Formula & Symmetry & Theory & Remark & net magnetisation [μB per formula unit] \\
\hline
orthorhombic KCaVO4 & Cmcm, No. 63 & PBE+U & - & 0.00 \\
tetragonal FeTlAl & I4mm, No. 107 & WC & another spin order may be lower & 1.16 \\